[r2SCAN] La4LuZr3Bi2Sb2 (C2): unit-cell volume = 705.2 Å³, number of atoms in the cell = 24
[PBEsol] rhombohedral TiHfCN (R3m): unit cell volume (hexagonal axes) = 129.0 Å³, number of formula units Z = 3
[PBE] tetragonal Ta₅AlGe₂ (I4/mcm): volume of the conventional unit cell = 539.5 Å³, number of atoms in the cell = 32, volume per atom = 16.86 Å³
[PET-MAD-S 1.6 (machine-learned potential)] orthorhombic Pd₃Ag (Cmmm): unit cell volume (Z = 2) = 123.8 Å³